Task: estimate the r2SCAN result for H_i in MnNi5 [No. 65].
Answer: interstitial hydrogen binding energy -0.06 eV, excess volume of the cell with one added H atom over the pristine cell 2.2 Å^3, change in total magnetic moment of the cell on adding one H atom -0.13 μ_B and decrease in total magnetic moment on adding one H atom 0.13 μ_B

Q: What does r2SCAN give for H_i in Sc12V8C19 [No. 166]?
A: The interstitial hydrogen binding energy is 1.19 eV, the excess volume of the cell with one added H atom over the pristine cell is -1.0 Å^3 and the change in total magnetic moment of the cell on adding one H atom is 0.00 μ_B.

Task: estimate the r2SCAN result for H_i in Sc2Si2O7 [No. 92].
Answer: interstitial hydrogen binding energy -2.66 eV, excess volume of the cell with one added H atom over the pristine cell 5.0 Å^3 and change in total magnetic moment of the cell on adding one H atom 1 μ_B